Computed values

| Compound | Symmetry | Functional | Result |
|---|---|---|---|
| Mn₂SiB₂ | Cmmm | DFT-PBEsol | total magnetic moment 0.00 μB per formula unit |
| RbHgV₂Br₈ | C2/m | r2SCAN+U+rVV10 | net magnetisation 0.00 μB per formula unit |
| CaPtAs | I4₁md | DFT-r2SCAN | magnetic moment 0.00 μB per formula unit |
| Sr2ZnTl2Sn | Cm | DFT-r2SCAN | total magnetic moment 0.00 μB per formula unit |